Calculated properties

crystal & space group & theory & calculated band gap in the photodiode [eV] \\
\hline
AlN (aluminum nitride) & Pbam & HSE06, without spin-orbit coupling & 5.49 \\